First-principles data

Formula	Symmetry	Theory	Convex hull distance ΔE_hull [meV per atom]	Energy of cohesion [eV/atom]	ρ [g cm⁻³]	Spin-orbit-corrected formation energy per atom [eV/atom]
Sb2TeS2	R3m	r2SCAN+rVV10	44	3.06	5.38	-0.201